{"compound": "barium gold phosphide (BaAu2P4)", "space_group": "Fddd, orthorhombic", "method": "r²SCAN", "cell volume [Å³]": 1305, "number of atoms in the cell": 56}
{"compound": "Cd3BiClI2", "space_group": "Pm, monoclinic", "method": "MACE-MPA-0 (machine-learned potential)", "remark": "doubtful: it relaxed to a cell whose proportions differ from the given one's by over 8%", "cell volume [Å³]": 292.6, "number of atoms in the cell": 7}
{"compound": "zirconium tungsten oxide (ZrWO5)", "space_group": "Pm, monoclinic", "method": "r²SCAN", "cell volume [Å³]": 95.84, "number of atoms in the cell": 7}
{"compound": "lead cobalt fluoride (PbCo2F6)", "space_group": "P-31m, trigonal", "method": "PBEsol", "cell volume [Å³]": 128.3, "number of formula units Z": 1, "volume per atom [Å³]": 14.26}
{"compound": "Mg5Te4S", "space_group": "P21/m, monoclinic", "method": "r²SCAN+rVV10", "cell volume [Å³]": 487.2, "number of formula units Z": 2}
{"compound": "Sn5Si3", "space_group": "P3m1", "method": "GFN1-xTB (tight binding)", "cell volume [Å³]": 467.8, "number of formula units Z": 2}
{"compound": "Cr-W compound Cr3W2", "space_group": "C2/m, monoclinic", "method": "PET-OMat-S (machine-learned potential)", "cell volume [Å³]": 271.1, "number of formula units Z": 4}
{"compound": "sodium silicide (NaSi)", "space_group": "C2/c, monoclinic", "method": "r²SCAN+rVV10", "cell volume [Å³]": 743.4, "number of atoms in the cell": 32, "volume per atom [Å³]": 23.23}
{"compound": "Pd8Bi2Te", "space_group": "C2/m", "method": "r²SCAN", "cell volume [Å³]": 389.4, "number of formula units Z": 2}
{"compound": "calcium iron oxide (Ca4FeO5)", "space_group": "C2/m, monoclinic", "method": "r²SCAN+U+rVV10", "cell volume [Å³]": 258.2, "number of formula units Z": 2}
{"compound": "ScMg3Pt4", "space_group": "Pmma", "method": "r²SCAN", "cell volume (Z = 2) [Å³]": 257.3}
{"compound": "Sc2SnTe", "space_group": "Cmcm", "method": "r²SCAN", "cell volume [Å³]": 393.3, "number of formula units Z": 4}
{"compound": "Pt10InGa", "space_group": "C2/m", "method": "PET-OMat-S (machine-learned potential)", "cell volume (24 atoms) [Å³]": 380.2}
{"compound": "wurtzite InN", "space_group": "P63mc", "method": "r²SCAN+D4", "cell volume (Z = 2) [Å³]": 62.08}
{"compound": "TiVO3", "space_group": "R3c", "method": "r²SCAN", "cell volume (hexagonal axes, Z = 6) [Å³]": 306.6, "volume per atom [Å³]": 10.22}
{"compound": "Ti-Ta-Sn compound Ti3TaSn2", "space_group": "P-3m1, trigonal", "method": "r²SCAN", "cell volume [Å³]": 108.7, "number of formula units Z": 1}
{"compound": "Sn4SiGe5", "space_group": "R3m", "method": "HSE06", "cell volume (hexagonal axes) [Å³]": 817.3, "number of formula units Z": 3}
{"compound": "PtCrSbO6", "space_group": "P21", "method": "r²SCAN+U", "cell volume [Å³]": 389.9, "number of formula units Z": 4}
{"compound": "MnAu3(BrO3)6", "space_group": "P-1, triclinic", "method": "r²SCAN", "cell volume [Å³]": 447.2, "number of atoms in the cell": 28, "volume per atom [Å³]": 15.97}
{"compound": "strontium ruthenium oxide (Sr2RuO5)", "space_group": "P4/mcc, tetragonal", "method": "r²SCAN", "cell volume [Å³]": 238.6, "number of atoms in the cell": 16}
{"compound": "titanium oxide (TiO2)", "space_group": "Pnma, orthorhombic", "method": "Buckingham (force field)", "remark": "doubtful: it relaxed to a cell whose proportions differ from the given one's by over 8%", "cell volume [Å³]": 205.3, "number of formula units Z": 4, "volume per atom [Å³]": 17.11}
{"compound": "cubic BaTiO3", "space_group": "Pm-3m", "method": "rVV10", "cell volume [Å³]": 65.65, "number of atoms in the cell": 5}
{"compound": "Si3C2Ge", "space_group": "P3m1", "method": "rev-vdW-DF2", "cell volume [Å³]": 167.8, "number of atoms in the cell": 12, "volume per atom [Å³]": 13.99}
{"compound": "Al3P2As", "space_group": "Imm2, orthorhombic", "method": "r²SCAN", "cell volume [Å³]": 254.9, "number of formula units Z": 2}